According to DFT-r2SCAN, Fe3SnGe2 (P6/mmm) has a log moment slope with log volume of 1.03 and a hydrostatic bulk modulus of 115 GPa. At the r2SCAN+rVV10 level, monoclinic KDySiSe₄ (P2₁) shows a field gradient Vzz (K) of 0.87 ×10²¹ V/m², a field gradient's asymmetry (K) of 0.37, a quadrupole coupling size (K) of 1.27 MHz, a highest NQR line (K) of 0.648 MHz, a field gradient Vzz (Si) of -0.82 ×10²¹ V/m² and a field gradient's asymmetry (Si) of 0.70.